At the r²SCAN level, Zr5BSb3 (P6_3/mcm) shows a hyperbolic bandwidth of 0.00 eV, a chroma C* of 3, a lightness index L* of 76.5, an a* (CIE 1976 L*a*b*) of 0.00, a b* of 3 and a smallest principal value of ħω_p of 2.24 eV.